Computed values

crystal & symmetry & method & density [g/cm3] & measured \\
\hline
ferric antimonate & Cmmm, #65 & r²SCAN+U & 6.01 & FeSbO4 (rutile, P42/mnm): density 6 g/cm³ (powder) \\